| crystal | space group | case | theory | remark | net magnetic moment [μB/atom] |
|---|---|---|---|---|---|
| Sb3S2 | C2/m | - | r2SCAN+D4 | - | 0.00 |
| Zr2VAl3 | R-3m | - | r2SCAN+SOC | - | 0.21 |
| orthorhombic titanium gallium arsenide (Ti$_{5}$Ga$_{2}$As$_{2}$) | Cmce, no. 64 | - | DFT-r2SCAN | - | 0.00 |
| Ba5Cr5O14 | C2/m | - | r2SCAN+U | - | 0.00 |
| trigonal hafnium cadmium phosphide (HfCdP$_{2}$) | P3m1, no. 156 | - | r2SCANh | - | 0.00 |
| RbCeBe2Cl8 | R-3 | - | r2SCAN+U | - | 0.08 |
| monoclinic FeSbAs | P2$_{1}$/c, no. 14 | - | DFT-r2SCAN | - | 0.00 |
| monoclinic tantalum molybdenum oxide (Ta$_{12}$MoO$_{33}$) | C2, no. 5 | - | r2SCAN+rVV10 | - | 0.00 |
| cubic Yb-Bi compound Yb$_{4}$Bi$_{3}$ | I$\bar{4}$3d, no. 220 | - | DFT-PBEsol | - | 0.00 |
| orthorhombic aluminum titanium oxide (AlTi$_{3}$O$_{6}$) | Pna2$_{1}$, no. 33 | - | DFT-r2SCAN | - | 0.00 |
| monoclinic lanthanum aluminum iridium oxide (La$_{2}$AlIrO$_{6}$) | P2$_{1}$/c, no. 14 | - | DFT-r2SCAN | - | 0.00 |
| orthorhombic Y-Ir compound Y$_{3}$Ir | Pnma, no. 62 | - | DFT-r2SCAN | - | 0.00 |
| tetragonal Sc-Pt-Co compound ScPtCo$_{2}$ | P4/mmm, no. 123 | up-up-down-down spin configuration | DFT-r2SCAN | doubtful: it relaxed to a cell whose proportions differ from the given one's by over 8% | 0.00 |
| YbSbO4 | P-1 | - | DFT-r2SCAN | - | 0.17 |
| monoclinic Tl$_{2}$SiO$_{5}$ | C2/c, no. 15 | - | DFT-r2SCAN | - | 0.00 |
| cubic In$_{6}$Ge$_{2}$IrO$_{8}$ | Fm$\bar{3}$m, no. 225 | - | DFT-r2SCAN | - | 0.04 |
| tetragonal manganese iron nickel silicide (MnFeNi$_{4}$Si$_{2}$) | P4/mmm, no. 123 | - | DFT-PBEsol | - | 0.81 |
| Nb3V3Si2 | R32 | - | DFT-r2SCAN | - | 0.25 |
| FeSeSN3Cl2 | P-1 | - | r2SCAN+rVV10 | - | 0.38 |
| AgMg2InSe4 | Pmn21 | - | r2SCAN+rVV10 | - | 0.00 |
| Mn2RhS4 | P4122 | - | DFT-r2SCAN | - | 0.00 |
| tetragonal iron rhodium silicide (FeRhSi) | P4/nmm, no. 129 | - | DFT-r2SCAN | - | 0.00 |
| CrCo3Ni2 | C2/m | - | DFT-r2SCAN | - | 0.48 |
| tetragonal Sr-Mg-In compound SrMg$_{4}$In$_{8}$ | I4/mmm, no. 139 | - | DFT-r2SCAN | - | 0.00 |